{"formula": "hexagonal Hf(0001) grown on Ruddlesden-Popper Ca3Ti2O7(100)", "xc": "r2SCAN+rVV10", "remark": "this method failed a lab check: work of separation", "ideal work of separation [J m-2]": 1.91}
{"formula": "tetragonal Cu2ZnGeS4(001) grown on Ruddlesden-Popper Ca3Ti2O7(100)", "xc": "r2SCAN+rVV10", "ideal work of separation [J m-2]": 0.911, "minimum distance across the interface d_min [Å]": 1.92, "interface dipole Δ [eV]": 1.69}
{"formula": "L21 Co2MnGe(100) grown on PbFCl-type LaSF(001)", "xc": "r2SCAN+rVV10", "remark": "this method failed a lab check: work of separation", "ideal work of separation [J m-2]": 2.51}
{"formula": "tetragonal InGaP2(100) [zincblende (110)] grown on tetragonal SrAu2O4(110)", "xc": "r2SCAN+rVV10", "ideal work of separation [J m-2]": 2.50, "minimum distance across the interface d_min [Å]": 1.55, "interface dipole Δ [eV]": 0.73}
{"formula": "trigonal SiO2(01-11) grown on trigonal GaAsO4(01-12)", "xc": "r2SCAN+rVV10", "ideal work of separation [J m-2]": 2.07, "minimum distance across the interface d_min [Å]": 1.60, "interface dipole Δ [eV]": -1.20}
{"formula": "cubic MgS(100) grown on pyrochlore La2Zr2O7(110)", "xc": "r2SCAN+rVV10", "ideal work of separation [J m-2]": 0.945, "minimum distance across the interface d_min [Å]": 2.02, "interface dipole Δ [eV]": 1.26}
{"formula": "hexagonal GaN(10-10) grown on zircon-type CaCrO4(110)", "xc": "r2SCAN+rVV10", "ideal work of separation [J m-2]": 0.75, "minimum distance across the interface d_min [Å]": 1.96, "interface dipole Δ [eV]": 0.27}
{"formula": "Pmmn Cu3Al(001) on Fm-3m TiN(100)", "xc": "r2SCAN+rVV10", "ideal work of separation [J m-2]": 1.69, "minimum distance across the interface d_min [Å]": 2.06, "contact potential Vc [eV]": 1.94}